First-principles data

Task: estimate the r²SCAN+D3(BJ)-ATM result for CdZrO3 [Pnma, orthorhombic].
Answer: lowest optical phonon at the zone centre (negative if imaginary) -25.47 cm⁻¹, mean electronic relative permittivity 4.877 and long-wavelength refractive index (mean over directions) 2.208

Task: estimate the r2SCAN result for Na2Gd2MgSi4O12F2 [P21/c].
Answer: field gradient Vzz (Na) -1.09 ×10²¹ V/m², field gradient's asymmetry (Na) 0.38, quadrupole coupling size (Na) 2.73 MHz, highest NQR line (Na) 1.40 MHz, field gradient Vzz (Gd) 17.0 ×10²¹ V/m² and field gradient's asymmetry (Gd) 0.48